1. GaAl2As2P in I-4m2: GGA-PBEsol volume of the conventional unit cell 263.4 Å³, number of formula units Z 2
2. Pb2Sn4CdHgTe8 in Fmmm: GGA-PBEsol volume of the conventional unit cell 1960 Å³, number of atoms in the cell 64
3. zinc-blende InAs: r²SCAN volume of the conventional unit cell 228.0 Å³, number of formula units Z 4
4. Ga1 In1 S3 in Cm: DFT-LDA volume of the conventional unit cell 407.9 Å³, number of atoms in the cell 20, volume per atom 20.39 Å³
5. Ba1 Tl2 in P63/mmc: MACE-MPA-0 (machine-learned potential) volume of the conventional unit cell 212.3 Å³, number of atoms in the cell 6
6. Ca4S3O in Pm-3m: GGA-PBEsol volume of the conventional unit cell 164.5 Å³, number of formula units Z 1, volume per atom 20.57 Å³
7. Li1 Na1 S2 Zn1 in C2/c: GGA-PBEsol volume of the conventional unit cell 431.0 Å³, number of atoms in the cell 20, volume per atom 21.55 Å³
8. VClF in Pmma: r2SCAN+U volume of the conventional unit cell 108.2 Å³, number of atoms in the cell 6
9. Al2 As3 B1 in Imm2: HSE volume of the conventional unit cell 234.6 Å³, number of formula units Z 2
10. Au2 Se7 Sr8 in R-3m: r2SCAN+rVV10 volume of the conventional unit cell (hexagonal axes) 1537 Å³, number of formula units Z 3
11. Be2 Pt2 Tl1 in I4/mmm: r²SCAN volume of the conventional unit cell (10 atoms) 162.1 Å³
12. YAg in Pm-3m: GGA-PBEsol volume of the conventional unit cell 46.00 Å³, number of atoms in the cell 2
13. Sn3Si3N8 in Pm: MACE-MPA-0 (machine-learned potential) volume of the conventional unit cell (14 atoms) 191.0 Å³
14. face-centered cubic Au: r²SCAN volume of the conventional unit cell (4 atoms) 70.28 Å³
15. TiTaCo2Al2Ni2 in Cm: MACE-MPA-0 (machine-learned potential) volume of the conventional unit cell (Z = 4) 419.3 Å³, volume per atom 13.10 Å³
16. PbZnS2O8 in P-3: GGA-PBEsol volume of the conventional unit cell (12 atoms) 150.1 Å³